Simulation summary

La₂Pt₃Si [P2₁/m] / r2SCAN / cell volume (12 atoms) 258.2 Å³ / volume per atom 21.52 Å³